First-principles data

Heusler Co2MnSi [Fm-3m] / time-dependent r²SCAN / main EELS peak energy (TDDFT) 23.4 eV